Calculated properties

* Zn₂NiSbO₆ [P2₁/m]: r²SCAN+U shifted to the HSE06 gap calculated offset of the absorption onset above the band gap 0.22 eV, E_onset (direct absorption, α = 10/μm) 1.95 eV, direct optical absorption coefficient α at λ = 589 nm 20 per μm, maximum theoretical PV efficiency for a 0.5-micrometer-thick absorber (direct absorption only) 25.1 %
* AgGa₂Sn₂ [P4/mbm]: r2SCAN worst-axis ρ_0λ 12.1 ×10⁻¹⁶ Ω m²
* PbZn₄Se₂Te₃ [R3m]: PBEsol calculated minimum vertical band gap 0.554 eV
* interface of GaSb with Al₀.₁₈₇₅In₀.₈₁₂₅As, strained to In₀.₅₅₅Ga₀.₄₄₅As (001): HSE06 + SOC CBM of Al0.1875In0.8125As relative to GaSb -0.777 eV, VBM of GaSb relative to Al0.1875In0.8125As 0.874 eV, calculated band gap E_g of GaSb 0.653 eV, calculated band gap E_g of Al0.1875In0.8125As 0.749 eV
* K₂AcLuSe₄ [P2/m]: MACE-MPA-0 (machine-learned potential) ΔH_f -1.75 eV/atom
* ordered Hg₀.₆Zn₀.₄Se [Cm], ε_[100] = +3%, uniaxial: Stillinger-Weber (force field) cell volume per atom 26.2 Å³/atom
* In₆PAs₅ [R3]: r²SCANh calculated widest band gap in the vicinity of the Fermi level 0.775 eV, calculated highest occupied to lowest unoccupied eigenvalue gap 0.775 eV
* CaPtSi2 [P63/mmc]: MACE-MPA-0 (machine-learned potential) Voigt–Reuss–Hill shear modulus 33.25 GPa, Young's modulus (Voigt–Reuss–Hill average) 86.66 GPa, elastic tensor component C11 185.2 GPa, elastic tensor component C12 137.9 GPa, elastic tensor component C13 23.62 GPa, elastic tensor component C33 67.52 GPa
* Ca6GaN5 [P63/mcm], interstitial H: r²SCAN with HSE06 band edges (remark: further charges may be stable) transition level ε(+1/-1) measured from the VBM 1.58 eV, transition level ε(+1/-1) measured down from the CBM 0.05 eV
* Sr₄SnTe₅ [I4/mmm], ε_[001] = +1.5%, uniaxial: PBEsol strain energy 2.061 meV atom⁻¹, σ_uniaxial (tensile > 0) 1.214 GPa
* Pm-3m NbO(110) on Fddd InOF(101): r²SCAN+rVV10 shortest interatomic distance across the interface 1.98 Å, potential step due to the interface dipole -1.98 eV
* Mo(O₂)F₅ [Immm]: r²SCAN+rVV10 density 3.07 g/cc
* Sr3SiO [Pnma]: r²SCAN+rVV10 Sr phonon band center 116 cm^-1, Si phonon band center 185 cm^-1, O phonon band center 309 cm^-1
* CdSnGe₂P₃As [P1]: MS-B86bl reflectance R at λ = 589 nm 42.30 %, refractive index at 589 nm 4.002, extinction coefficient at 589 nm 1.650, refractive index at 193 nm 1.178, extinction coefficient at 193 nm 2.472
* Mg₃Rh₃Sb [R3̄m]: r2SCAN imaginary part of the dielectric constant due to interband transitions at 3 eV 7.1, imaginary part of the dielectric constant due to interband transitions at 5 eV 7.2
* MgMnSnF6 [P312]: r²SCAN+U energy above the convex hull 70 meV atom⁻¹, density 4.03 g/cc, ΔE_f with SOC -3.000 eV/atom
* Mg₂ZnTe₃ [Cc], Fe_Mg, Wyckoff position 4a (0, 0.08, 0): HSE06 transition level ε(+1/0) measured from the VBM 0.13 eV, transition level ε(+1/0) measured down from the CBM 2.80 eV, transition level ε(0/-1) measured from the VBM 2.43 eV, transition level ε(0/-1) measured down from the CBM 0.50 eV
* Ru₅Ga₆ [Immm]: r2SCAN cell volume per atom 14.4 Å³/atom
* Ba2H2Se [P-3m1]: r²SCAN+rVV10 vibrational free energy F_vib at T = 50 K 60 meV atom⁻¹, vibrational free energy F_vib at T = 100 K 56 meV atom⁻¹, vibrational free energy F_vib at T = 200 K 37 meV atom⁻¹, vibrational free energy F_vib at T = 298 K 11 meV atom⁻¹, vibrational free energy F_vib at T = 600 K -107 meV atom⁻¹, vibrational free energy F_vib at T = 1000 K -318 meV atom⁻¹
* Cu6SiO8 [F-43m]: optB86b-vdW+U largest on-site spin moment 0.642 Bohr magnetons
* Sr2CeNpAs4 [P2/m]: r²SCAN+rVV10 magnitude of m_s(Np) with SOC 2.98 Bohr magnetons
* Cs₂KMoBrF₅ [I4mm]: PBEsol ΔH_f -2.40 eV/atom
* NbPtGa [F-43m]: MS-PBEl average electron effective mass 0.14 m_e
* tetragonal BiOI [P4/nmm], structure from r2SCAN with the rVV10 vdW correction: QSGW calculated minimum vertical gap between the valence and conduction bands 3.24 eV [lab value: smallest direct gap 1.94 eV (298 K, optical absorption)]